{"compound": "(10-11)-oriented hexagonal CdS surface", "space_group": "P63mc", "system": "S termination above Cd and Cd and, on the other side, Cd termination above S and S", "method": "r2SCAN+rVV10", "average surface energy [J/m^2]": 0.80, "average isotropic surface stress (positive = tensile) [N/m]": 0.1}
{"compound": "Ga3Sn2", "space_group": "R-3m", "method": "r2SCAN meta-GGA", "real permittivity ε′ at 633 nm": -47, "imaginary part of the relative permittivity at 633 nm": 21}